Calculated properties

K₂LaCeS₄ (space group P2/m, #10) was studied in r²SCAN+rVV10, where its electrons per atom (filled shells, Ce 4f) equals 1.2, its band centre from the valence band top (filled shells, Ce 4f) equals -0.30 eV, its electrons per atom (filled shells, S 3p) equals 4.8 and its band centre from the valence band top (filled shells, S 3p) equals -2.99 eV.
Within r²SCAN+rVV10, C13H18BrNO2 (space group P21) is found to have an electrons per atom (filled shells, C 2p) of 2.8, a band centre from the valence band top (filled shells, C 2p) of -4.41 eV, an electrons per atom (filled shells, H 1s) of 0.7, a band centre from the valence band top (filled shells, H 1s) of -5.21 eV, an electrons per atom (filled shells, O 2p) of 4.6 and a band centre from the valence band top (filled shells, O 2p) of -4.04 eV.
perovskite lanthanum lutetium oxide was studied in DFT (r2SCAN), where its electrons per atom (filled shells, La 5d) equals 1.2, its band centre from the valence band top (filled shells, La 5d) equals -2.29 eV, its electrons per atom (filled shells, La 4f) equals 0.2, its band centre from the valence band top (filled shells, La 4f) equals -1.45 eV, its electrons per atom (filled shells, Lu 5d) equals 1.2 and its band centre from the valence band top (filled shells, Lu 5d) equals -2.39 eV.
LaRhGa₂Si (space group Imm2, #44) was studied in DFT (r2SCAN), where its electrons per atom (filled shells, Ga 4s) equals 1.0, its band centre from the Fermi level (filled shells, Ga 4s) equals -7.24 eV, its electrons per atom (filled shells, Ga 4p) equals 2.2, its band centre from the Fermi level (filled shells, Ga 4p) equals -3.57 eV, its electrons per atom (filled shells, Si 3p) equals 2.8 and its band centre from the Fermi level (filled shells, Si 3p) equals -3.46 eV.
Within DFT (r2SCAN), Pb₆Sb₂O₁₃ (space group Imm2, #44) is found to have an electrons per atom (filled shells, Sb 5p) of 1.1, a band centre from the valence band top (filled shells, Sb 5p) of -4.53 eV, an electrons per atom (filled shells, O 2p) of 5.0 and a band centre from the valence band top (filled shells, O 2p) of -2.31 eV.
Within DFT (r2SCAN), La3Co2Sn7 (space group Cmmm) is found to have an electrons per atom (filled shells, La 5d) of 2.3, a band centre from the Fermi level (filled shells, La 5d) of -2.35 eV, an electrons per atom (filled shells, La 4f) of 0.2, a band centre from the Fermi level (filled shells, La 4f) of -1.36 eV, an electrons per atom (filled shells, Co 3d) of 8.0 and a band centre from the Fermi level (filled shells, Co 3d) of -1.59 eV.
Nb₄Ru₄Ir (space group I4/mmm, #139) was studied in DFT (r2SCAN), where its electrons per atom (filled shells, Nb 4d) equals 4.1, its band centre from the Fermi level (filled shells, Nb 4d) equals -2.48 eV, its electrons per atom (filled shells, Ru 4d) equals 7.2, its band centre from the Fermi level (filled shells, Ru 4d) equals -2.58 eV, its electrons per atom (filled shells, Ir 5d) equals 7.8 and its band centre from the Fermi level (filled shells, Ir 5d) equals -3.58 eV.
Within r²SCAN+rVV10, K₄Ce₃InSe₈ (space group R3̄m, #166) is found to have an electrons per atom (filled shells, K 3p) of 6.0, a band centre from the Fermi level (filled shells, K 3p) of -14.32 eV, an electrons per atom (filled shells, Ce 5d) of 1.7 and an electrons per atom (filled shells, In 5s) of 1.0.
K₄Ni(N₃)₆·2H₂O (space group P1̄, #2) was studied in DFT (r2SCAN), where its electrons per atom (filled shells, N 2p) equals 3.2, its band centre from the valence band top (filled shells, N 2p) equals -4.74 eV, its electrons per atom (filled shells, H 1s) equals 0.4 and its band centre from the valence band top (filled shells, H 1s) equals -8.53 eV.
Within r²SCAN+U, CuFeAsO₆ (space group C2/c, #15) is found to have an electrons per atom (filled shells, As 4p) of 1.1, a band centre from the valence band top (filled shells, As 4p) of -5.54 eV, an electrons per atom (filled shells, O 2p) of 4.9 and a band centre from the valence band top (filled shells, O 2p) of -2.93 eV.
C₄H₅N₃O₄S (space group P2₁/c, #14) was studied in r²SCAN+rVV10, where its electrons per atom (filled shells, C 2p) equals 2.1, its band centre from the valence band top (filled shells, C 2p) equals -6.30 eV, its electrons per atom (filled shells, H 1s) equals 0.5, its band centre from the valence band top (filled shells, H 1s) equals -8.16 eV, its electrons per atom (filled shells, O 2p) equals 4.7 and its band centre from the valence band top (filled shells, O 2p) equals -3.83 eV.
Sm2H4S (space group R-3m) was studied in DFT (r2SCAN), where its electrons per atom (filled shells, Sm 5d) equals 1.9, its band centre from the valence band top (filled shells, Sm 5d) equals -3.64 eV, its electrons per atom (filled shells, H 1s) equals 1.2, its band centre from the valence band top (filled shells, H 1s) equals -3.69 eV, its electrons per atom (filled shells, S 3p) equals 4.7 and its band centre from the valence band top (filled shells, S 3p) equals -3.32 eV.
SrIn2Ga (space group P4/nmm) was studied in DFT (r2SCAN), where its electrons per atom (filled shells, Ga 4p) equals 2.5 and its band centre from the Fermi level (filled shells, Ga 4p) equals -2.90 eV.
Within DFT (r2SCAN), Sc₂Ir₅AlSi₂ (space group P4/mbm, #127) is found to have an electrons per atom (filled shells, Si 3p) of 2.8 and a band centre from the Fermi level (filled shells, Si 3p) of -5.40 eV.
La6Si2Te3Se (space group C2/m) was studied in r²SCAN+rVV10, where its electrons per atom (filled shells, La 5d) equals 2.0, its band centre from the Fermi level (filled shells, La 5d) equals -2.63 eV, its electrons per atom (filled shells, La 4f) equals 0.2, its band centre from the Fermi level (filled shells, La 4f) equals -1.98 eV, its electrons per atom (filled shells, Si 3p) equals 3.0 and its band centre from the Fermi level (filled shells, Si 3p) equals -1.34 eV.
Within r²SCAN+rVV10, molybdenum ditelluride (space group C2/m, #12) is found to have an electrons per atom (filled shells, Mo 4d) of 5.4, a band centre from the Fermi level (filled shells, Mo 4d) of -2.64 eV, an electrons per atom (filled shells, Te 5s) of 1.8, a band centre from the Fermi level (filled shells, Te 5s) of -11.48 eV, an electrons per atom (filled shells, Te 5p) of 4.1 and a band centre from the Fermi level (filled shells, Te 5p) of -3.19 eV.